DFT results

crystal  symmetry  theory  result
ThNBr (thorium nitride bromide)  P4/nmm, tetragonal  optB86b-vdW  unit-cell volume (Z = 2) 126.3 Å³; volume per atom 21.05 Å³
ScGa<sub>2</sub>YN<sub>4</sub> (scandium gallium yttrium nitride)  Pmm2, orthorhombic  PET-OMat-S (machine-learned potential)  unit-cell volume 112.5 Å³; number of atoms in the cell 8